First-principles data

Within PBEsol, AgBaLuS₃ in Cmcm is found to have a unit-cell volume (Z = 4) of 545.3 Å³ and a volume per atom of 22.72 Å³.
Within r2SCAN+rVV10, AlSe2 in C2/m is found to have a unit-cell volume (12 atoms) of 289.7 Å³.
Within AM05+U, CdZn3S2Se2 in P3m1 is found to have a unit-cell volume of 175.8 Å³, a number of formula units Z of 1 and a volume per atom of 21.97 Å³.
Within r²SCAN, LiMoO₂ in P-1 is found to have a unit-cell volume of 146.9 Å³, a number of atoms in the cell of 16 and a volume per atom of 9.180 Å³.
Within PBEsol, Ni is found to have a unit-cell volume of 41.50 Å³ and a number of atoms in the cell of 4.
Within r²SCAN, Rh₂Si₂Sr in I4/mmm is found to have a unit-cell volume of 179.8 Å³, a number of formula units Z of 2 and a volume per atom of 17.98 Å³.
Within r2SCAN+U+rVV10, Fe9Ti7O24 in P1 is found to have a unit-cell volume of 418.4 Å³ and a number of formula units Z of 1.
Within r2SCAN+rVV10, AgBr₅K₄ in I4/m is found to have a unit-cell volume (20 atoms) of 644.6 Å³.
Within PBE, eta-AuSn₄ in Ccce is found to have a unit-cell volume (20 atoms) of 522.9 Å³.
PdPt2Ni8 in C2/m was studied in PBEsol, where its unit-cell volume equals 258.2 Å³ and its number of atoms in the cell equals 22.
Within r2SCAN+rVV10, GeSb₂Se₄ in R3m is found to have a unit-cell volume (hexagonal axes, 21 atoms) of 544.5 Å³.
Cs₅Ga₂ in P4/mmm was studied in r²SCAN, where its unit-cell volume (21 atoms) equals 1612 Å³ and its volume per atom equals 76.78 Å³.
Within MS0, AgCuGeS₃SeSr in P1 is found to have a unit-cell volume (8 atoms) of 180.2 Å³ and a volume per atom of 22.52 Å³.
NbPd in Pnma was studied in r²SCAN, where its unit-cell volume (8 atoms) equals 131.7 Å³ and its volume per atom equals 16.46 Å³.
Within r²SCAN, HgO₆V₂ in C2/m (remark: doubtful) is found to have a unit-cell volume (18 atoms) of 239.7 Å³.
Within r²SCAN, KSiBO4 in P31c is found to have a unit-cell volume of 163.0 Å³ and a number of atoms in the cell of 14.